First-principles data

1. Ca4 Ir1 Rh1 (space group C2/c, no. 15): r2SCAN meta-GGA electric field gradient V_zz at Rh -8.66 ×10²¹ V/m², EFG asymmetry parameter η at the Rh site 0.23
2. Bi1 Sc1 Sr1 (space group I4/mmm, no. 139): r2SCAN+rVV10 electric field gradient V_zz at Sr -1.44 ×10²¹ V/m², EFG asymmetry parameter η at the Sr site 0.00, magnitude of the Sr quadrupole coupling constant 10.6 MHz, max. NQR freq. (Sr) 1.77 MHz, electric field gradient V_zz at Sc -3.43 ×10²¹ V/m², EFG asymmetry parameter η at the Sc site 0.81
3. Cl1 H2 Ho1 O2 (space group P2_1/m, no. 11): r2SCAN+rVV10 electric field gradient V_zz at Cl -4.73 ×10²¹ V/m², EFG asymmetry parameter η at the Cl site 0.52, magnitude of the Cl quadrupole coupling constant 9.33 MHz, max. NQR freq. (Cl) 4.87 MHz
4. K2CdSbH (space group P21/m): r2SCAN+rVV10 electric field gradient V_zz at Cd 6.58 ×10²¹ V/m², EFG asymmetry parameter η at the Cd site 0.41, electric field gradient V_zz at Sb 9.24 ×10²¹ V/m², EFG asymmetry parameter η at the Sb site 0.78, magnitude of the Sb quadrupole coupling constant 121 MHz, max. NQR freq. (Sb) 33.3 MHz
5. Rh2 Ta1 Zr1 (space group Amm2, no. 38): r2SCAN meta-GGA electric field gradient V_zz at Zr 5.42 ×10²¹ V/m², EFG asymmetry parameter η at the Zr site 0.26, magnitude of the Zr quadrupole coupling constant 23.1 MHz, max. NQR freq. (Zr) 6.83 MHz, electric field gradient V_zz at Ta 3.60 ×10²¹ V/m², EFG asymmetry parameter η at the Ta site 0.77
6. Zr4AlC2 (space group Cmcm): r2SCAN meta-GGA electric field gradient V_zz at Al 1.33 ×10²¹ V/m², EFG asymmetry parameter η at the Al site 0.18, magnitude of the Al quadrupole coupling constant 4.72 MHz, max. NQR freq. (Al) 1.41 MHz, electric field gradient V_zz at C 0.37 ×10²¹ V/m², EFG asymmetry parameter η at the C site 0.72
7. Ba1 Np1 O6 Ti1 (space group P-31c, no. 163): r2SCAN+U electric field gradient V_zz at Ba -8.32 ×10²¹ V/m², EFG asymmetry parameter η at the Ba site 0.00, magnitude of the Ba quadrupole coupling constant 47.5 MHz, max. NQR freq. (Ba) 23.7 MHz, electric field gradient V_zz at Ti -0.031 ×10²¹ V/m², EFG asymmetry parameter η at the Ti site 0.00
8. Ga3 Sc5 (space group P6_3/mcm, no. 193): r2SCAN meta-GGA electric field gradient V_zz at Ga 8.67 ×10²¹ V/m², EFG asymmetry parameter η at the Ga site 0.29, magnitude of the Ga quadrupole coupling constant 35.9 MHz, max. NQR freq. (Ga) 18.2 MHz
9. Rb4IrF10 (space group I4/m): r2SCAN meta-GGA electric field gradient V_zz at Rb -4.21 ×10²¹ V/m², EFG asymmetry parameter η at the Rb site 0.96, magnitude of the Rb quadrupole coupling constant 13.6 MHz, max. NQR freq. (Rb) 7.76 MHz
10. Ag1 Bi1 Ca1 Te3 (space group P2_1/m, no. 11): r2SCAN+rVV10 electric field gradient V_zz at Ag 2.56 ×10²¹ V/m², EFG asymmetry parameter η at the Ag site 0.11, electric field gradient V_zz at Ca 0.95 ×10²¹ V/m², EFG asymmetry parameter η at the Ca site 0.88, magnitude of the Ca quadrupole coupling constant 0.938 MHz, max. NQR freq. (Ca) 0.184 MHz
11. RbPtTeO6 (space group P312): r2SCAN meta-GGA electric field gradient V_zz at O -13.4 ×10²¹ V/m², EFG asymmetry parameter η at the O site 0.71, magnitude of the O quadrupole coupling constant 8.31 MHz, max. NQR freq. (O) 2.31 MHz
12. Ir1 Ru1 Sc1 Si2 (space group I-4m2, no. 119): r2SCAN meta-GGA electric field gradient V_zz at Sc -2.94 ×10²¹ V/m², EFG asymmetry parameter η at the Sc site 0.00, magnitude of the Sc quadrupole coupling constant 15.6 MHz, max. NQR freq. (Sc) 3.35 MHz, EFG asymmetry parameter η at the Ru site 0.00
13. Mn1 S6 Ta3 (space group P6_322, no. 182): r2SCAN meta-GGA electric field gradient V_zz at Mn -2.97 ×10²¹ V/m², EFG asymmetry parameter η at the Mn site 0.00, magnitude of the Mn quadrupole coupling constant 23.7 MHz, max. NQR freq. (Mn) 7.11 MHz, electric field gradient V_zz at S 2.79 ×10²¹ V/m², EFG asymmetry parameter η at the S site 0.60
14. Ba2 Ir1 Pd1 Zn6 (space group Fm-3m, no. 225): r2SCAN meta-GGA electric field gradient V_zz at Ba 0.00 ×10²¹ V/m², electric field gradient V_zz at Ir 0.00 ×10²¹ V/m², electric field gradient V_zz at Pd 0.00 ×10²¹ V/m², electric field gradient V_zz at Zn -13.8 ×10²¹ V/m², EFG asymmetry parameter η at the Zn site 0.00, magnitude of the Zn quadrupole coupling constant 40.8 MHz
15. Co1 La1 Y1 (space group P2_1/m, no. 11): r2SCAN meta-GGA electric field gradient V_zz at Co -6.50 ×10²¹ V/m², EFG asymmetry parameter η at the Co site 0.42, magnitude of the Co quadrupole coupling constant 66.0 MHz, max. NQR freq. (Co) 13.9 MHz
16. Ba2 Rh2 Zn1 (space group Immm, no. 71): r2SCAN meta-GGA electric field gradient V_zz at Zn 9.16 ×10²¹ V/m², EFG asymmetry parameter η at the Zn site 0.69, magnitude of the Zn quadrupole coupling constant 27.0 MHz, max. NQR freq. (Zn) 7.52 MHz
17. Bi5 O9 Sr1 (space group P1, no. 1): r2SCAN+rVV10 electric field gradient V_zz at Sr 3.23 ×10²¹ V/m², EFG asymmetry parameter η at the Sr site 0.60, magnitude of the Sr quadrupole coupling constant 23.9 MHz, max. NQR freq. (Sr) 3.86 MHz
18. Nb4InGeC2 (space group P-6m2): r2SCAN meta-GGA electric field gradient V_zz at In -21.1 ×10²¹ V/m², EFG asymmetry parameter η at the In site 0.00, magnitude of the In quadrupole coupling constant 393 MHz, max. NQR freq. (In) 65.5 MHz, electric field gradient V_zz at Ge -14.0 ×10²¹ V/m², EFG asymmetry parameter η at the Ge site 0.00
19. Ba1 Cl9 Cs3 Pb2 (space group P-3m1, no. 164): r2SCAN+rVV10 electric field gradient V_zz at Ba -8.57 ×10²¹ V/m², EFG asymmetry parameter η at the Ba site 0.00, magnitude of the Ba quadrupole coupling constant 48.9 MHz, max. NQR freq. (Ba) 24.4 MHz, electric field gradient V_zz at Pb 0.65 ×10²¹ V/m², EFG asymmetry parameter η at the Pb site 0.00
20. Bi1 Mn1 O4 (space group I4_1/a, no. 88): r2SCAN+U electric field gradient V_zz at Bi 5.39 ×10²¹ V/m², EFG asymmetry parameter η at the Bi site 0.02, magnitude of the Bi quadrupole coupling constant 55.0 MHz, max. NQR freq. (Bi) 9.16 MHz, electric field gradient V_zz at Mn 4.44 ×10²¹ V/m², EFG asymmetry parameter η at the Mn site 0.00
21. Mg1 Zn5 (space group P6/mmm, no. 191): r2SCAN meta-GGA electric field gradient V_zz at Mg 0.76 ×10²¹ V/m², EFG asymmetry parameter η at the Mg site 0.00, magnitude of the Mg quadrupole coupling constant 3.65 MHz, max. NQR freq. (Mg) 1.09 MHz
22. Ga1 In7 Sn4 (space group C2/m, no. 12): r2SCAN meta-GGA electric field gradient V_zz at Ga 3.36 ×10²¹ V/m², EFG asymmetry parameter η at the Ga site 0.82, magnitude of the Ga quadrupole coupling constant 13.9 MHz, max. NQR freq. (Ga) 7.69 MHz
23. Ba1 Cu1 P1 (space group I4_1md, no. 109): r2SCAN meta-GGA electric field gradient V_zz at Ba -9.26 ×10²¹ V/m², EFG asymmetry parameter η at the Ba site 0.20, magnitude of the Ba quadrupole coupling constant 52.8 MHz, max. NQR freq. (Ba) 26.6 MHz, electric field gradient V_zz at Cu 12.4 ×10²¹ V/m², EFG asymmetry parameter η at the Cu site 0.11
24. B6 Ni21 Si2 (space group Fm-3m, no. 225): r2SCAN meta-GGA electric field gradient V_zz at Si 0.00 ×10²¹ V/m², electric field gradient V_zz at B 0.30 ×10²¹ V/m², EFG asymmetry parameter η at the B site 0.00, magnitude of the B quadrupole coupling constant 0.297 MHz, max. NQR freq. (B) 0.149 MHz
25. B1 In1 Ni2 Rh1 (space group P4/mmm, no. 123): r2SCAN meta-GGA electric field gradient V_zz at Ni -1.21 ×10²¹ V/m², EFG asymmetry parameter η at the Ni site 0.76, magnitude of the Ni quadrupole coupling constant 4.73 MHz, max. NQR freq. (Ni) 2.58 MHz, electric field gradient V_zz at Rh -2.29 ×10²¹ V/m², EFG asymmetry parameter η at the Rh site 0.00
26. La3 Ni7 Zn2 (space group R-3m, no. 166): r2SCAN meta-GGA electric field gradient V_zz at Zn -6.10 ×10²¹ V/m², EFG asymmetry parameter η at the Zn site 0.00, magnitude of the Zn quadrupole coupling constant 18.0 MHz, max. NQR freq. (Zn) 5.40 MHz
27. F7 Ra1 Ta1 (space group P2_1/m, no. 11): r2SCAN meta-GGA electric field gradient V_zz at Ra 8.19 ×10²¹ V/m², EFG asymmetry parameter η at the Ra site 0.79, electric field gradient V_zz at Ta -8.04 ×10²¹ V/m², EFG asymmetry parameter η at the Ta site 0.28, magnitude of the Ta quadrupole coupling constant 616 MHz, max. NQR freq. (Ta) 131 MHz
28. Cu1 Mo6 Te6 (space group C2/m, no. 12): r2SCAN+rVV10 electric field gradient V_zz at Cu -3.13 ×10²¹ V/m², EFG asymmetry parameter η at the Cu site 0.22, magnitude of the Cu quadrupole coupling constant 16.6 MHz, max. NQR freq. (Cu) 8.39 MHz
29. Mg1 Ni4 Zn1 (space group F-43m, no. 216): r2SCAN meta-GGA electric field gradient V_zz at Mg 0.00 ×10²¹ V/m², electric field gradient V_zz at Ni -2.27 ×10²¹ V/m², EFG asymmetry parameter η at the Ni site 0.00, magnitude of the Ni quadrupole coupling constant 8.88 MHz, max. NQR freq. (Ni) 4.44 MHz, electric field gradient V_zz at Zn 0.00 ×10²¹ V/m²
30. Al2 Ni1 Sc6 (space group P-62m, no. 189): r2SCAN meta-GGA electric field gradient V_zz at Ni 8.15 ×10²¹ V/m², EFG asymmetry parameter η at the Ni site 0.00, magnitude of the Ni quadrupole coupling constant 31.9 MHz, max. NQR freq. (Ni) 16.0 MHz, electric field gradient V_zz at Al 3.30 ×10²¹ V/m², EFG asymmetry parameter η at the Al site 0.00
31. C12H24Br2N6S3Zn (space group R3, no. 146): r2SCAN+rVV10 electric field gradient V_zz at Zn 2.78 ×10²¹ V/m², EFG asymmetry parameter η at the Zn site 0.00, magnitude of the Zn quadrupole coupling constant 8.19 MHz, max. NQR freq. (Zn) 2.46 MHz, electric field gradient V_zz at S 21.5 ×10²¹ V/m², EFG asymmetry parameter η at the S site 0.43
32. Y3MnGa3Ge2 (space group P-62m): r2SCAN meta-GGA electric field gradient V_zz at Y -3.27 ×10²¹ V/m², EFG asymmetry parameter η at the Y site 0.79, electric field gradient V_zz at Mn -1.63 ×10²¹ V/m², EFG asymmetry parameter η at the Mn site 0.00, magnitude of the Mn quadrupole coupling constant 13.0 MHz, max. NQR freq. (Mn) 3.90 MHz